## orthorhombic ordered KCuS0.5Se0.5 (space group Amm2, orthorhombic)
HSE06 hybrid DFT results
theoretical energy band gap: 2.59 eV

## orthorhombic LiPSr (space group Pnma, orthorhombic)
r2SCAN meta-GGA results
theoretical energy band gap: 1.62 eV

## monoclinic In2La3Pd4 (space group C2/m, monoclinic)
r2SCAN meta-GGA results
theoretical energy band gap: 0.00 eV

## BeSeO3 (space group Pbca)
HSE06 hybrid DFT results
theoretical energy band gap: 6.18 eV

## tetragonal ordered Sr0.5Ca0.5RuSi0.25Ge0.75 (space group I4mm, tetragonal)
HSE06 hybrid DFT results
theoretical energy band gap: 0.00 eV

## Mg4CdTe5 (space group P3m1)
DD-RSH-CAM with spin-orbit coupling results
theoretical energy band gap: 2.89 eV

## orthorhombic AgB3La2Na2O9 (space group Ima2, orthorhombic)
HSE06 hybrid DFT results
theoretical energy band gap: 3.97 eV

## hexagonal PbYb2 (space group P63/mmc, hexagonal)
HSE06 hybrid DFT results
theoretical energy band gap: 0.00 eV

## trigonal F6NiPt (space group P312, trigonal)
HSEsol results
theoretical energy band gap: 3.90 eV

## tetragonal Ag4Pd4Pt (space group I4/mmm, tetragonal), -1% uniaxial strain along [001]
r2SCAN meta-GGA results
theoretical energy band gap: 0.00 eV

## cubic HgNi (space group Pm-3m, cubic), -2.25% biaxial strain in the (001) plane, other dimensions held
HISS results
theoretical energy band gap: 0.00 eV

## orthorhombic IrZn2Zr (space group Pmmn, orthorhombic)
r2SCAN meta-GGA results
theoretical energy band gap: 0.00 eV

## hexagonal At2HLu (space group P63/mmc, hexagonal), at 1 GPa
r²SCAN+D3(BJ) results
theoretical energy band gap: 2.74 eV

## tetragonal KNaO4PTl (space group I-4, tetragonal)
WC results
theoretical energy band gap: 3.63 eV

## hexagonal Ag3Sn (space group P63/mmc, hexagonal)
HSEsol results
theoretical energy band gap: 0.00 eV
experimental value: Ag3Sn (Pmmn): band gap = 0 eV (a metal, no gap)

## monoclinic ordered AlTeBr0.5Cl0.5 (space group Cm, monoclinic)
HSE06 hybrid DFT results
theoretical energy band gap: 2.92 eV